Simulation summary

Formula & Symmetry & Method & Energy at which direct absorption first reaches 10 per micrometre [eV] & Optical absorption coefficient for vertical transitions at a wavelength of 589 nm [per μm] & Maximum theoretical PV efficiency for a 0.5-micrometer-thick absorber (direct absorption only) [%] \\
\hline
K6VBr8 (potassium vanadium bromide) & #225 & r2SCAN+U+rVV10 shifted to the HSE06 gap & 5.96 & 0.00 & 0.0 \\
Fr2KTbI6 (francium potassium terbium iodide) & #225 & r2SCAN+rVV10 shifted to the HSE06 gap & 4.66 & 0.00 & 0.0 \\
cubic perovskite NdAlO3 & - & r2SCAN shifted to the HSE06 gap & 6.20 & 0.00 & 0.0 \\
PdHfF6 (palladium hafnium fluoride) & #225 & r2SCAN shifted to the HSE06 gap & 4.64 & 0.00 & 0.0 \\
Mg6CrO8 & Fm-3m & r2SCAN+U shifted to the HSE06 gap & 3.14 & 0.00 & 4.5 \\
Cs4CaCd3Cl12 & Im-3m & r2SCAN+rVV10 shifted to the HSE06 gap & 5.53 & 0.00 & 0.0 \\
NaSrFeH6 (sodium strontium iron hydride) & #216 & r2SCAN shifted to the HSE06 gap & 5.64 & 0.00 & 0.6 \\
Rb2CrF6 (rubidium chromium fluoride) & #225 & r2SCAN+U shifted to the HSE06 gap & 5.42 & 0.00 & 0.5 \\
In3(PO4)2 & #220 & r2SCAN shifted to the HSE06 gap & 4.56 & 0.00 & 0.0 \\
Cu6IO8Br & #225 & r2SCAN shifted to the HSE06 gap & 3.47 & 0.00 & 5.2 \\
Fr2NaAcCl6 (francium sodium actinium chloride) & #225 & r2SCAN+rVV10 shifted to the HSE06 gap & 7.14 & 0.00 & 0.0 \\
Cs2TlLuF6 (cesium thallium lutetium fluoride) & #225 & r2SCAN shifted to the HSE06 gap + SOC & 5.79 & 0.00 & 0.0 \\
Cs2NaSbCl6 double perovskite & #225 & r2SCAN+rVV10 shifted to the HSE06 gap & 4.17 & 0.00 & 0.0 \\